Calculated properties

Formula  Symmetry  Theory  Small-sphere absorption in water over the 400–700 nm range [μm²/μm³]  Small-sphere absorption in water over the 700–1350 nm range [μm²/μm³]
Mg2In8Sn  C2/m  r²SCAN  5.9  1.4